DFT results

Calculations on CuCdAlS₃ (Cm) with PBEsol yield a cell volume of 241.2 Å³ and a number of atoms in the cell of 12.
With r2SCAN, we obtain for Mg₂SnSe₄ (P2/m) a unit cell volume (49 atoms) of 1153 Å³ and a volume per atom of 23.53 Å³.